Simulation summary

At the DFT-r2SCAN level, Ca(N3)2 [P-1, triclinic] shows a unit-cell volume of 125.9 Å³, a number of formula units Z of 1 and a volume per atom of 17.99 Å³.
According to DFT-r2SCAN, RuSi2 [Fm-3m, cubic] has a unit-cell volume of 178.8 Å³ and a number of formula units Z of 4.
According to MACE-MPA-0 (machine-learned potential), Mg5ZnO6 [P31m, trigonal] has a unit-cell volume of 145.8 Å³, a number of formula units Z of 1 and a volume per atom of 12.15 Å³.
According to DFT-PBEsol, SrSnS3 [Pm-3m] has a unit-cell volume (Z = 1) of 123.3 Å³.
At the r2SCAN+rVV10 level, V2MoO8 [Cmm2, orthorhombic] shows a unit-cell volume (Z = 2) of 283.1 Å³.
At the DFT-PBE level, NdCrSb3 [Pbcm, orthorhombic] shows a unit-cell volume (Z = 4) of 502.6 Å³.
At the SevenNet-0 (machine-learned potential) level, Sc2In2GaN5 [Imm2] shows a unit-cell volume of 237.2 Å³, a number of formula units Z of 2 and a volume per atom of 11.86 Å³.
At the HSEsol level, Cu2MgSiSeS3 [Cm, monoclinic] shows a unit-cell volume of 305.4 Å³ and a number of formula units Z of 2.